{"compound": "gallium orthovanadate (GaVO4)", "space_group": "No. 63", "system": "(110) surface, 9.2 Å slab", "method": "HSE06", "surface energy [J/m²]": 2.09}
{"compound": "MgSb4Te7", "space_group": "No. 164", "system": "(10-12) surface", "method": "r2SCAN+rVV10", "surface energy [J/m²]": 0.46}